DFT results

monoclinic Na3Ce2ScSe6 [C2/m, monoclinic] was studied in r²SCAN+rVV10 shifted to the HSE06 gap, where its long-wavelength refractive index equals 2.19, its electronic dielectric constant equals 4.78, its 589 nm refractive index equals 2.27, its Δn(λ → ∞) equals 0.119, its birefringence at 589 nm equals 0.141 and its Abbe number (ν_d) equals 20.
monoclinic Na3PaS4 [P2/c, monoclinic] was studied in r²SCAN shifted to the HSE06 gap, where its long-wavelength refractive index equals 2.22, its electronic dielectric constant equals 4.92, its 589 nm refractive index equals 2.37, its Δn(λ → ∞) equals 0.120, its birefringence at 589 nm equals 0.162 and its Abbe number (ν_d) equals 9.2.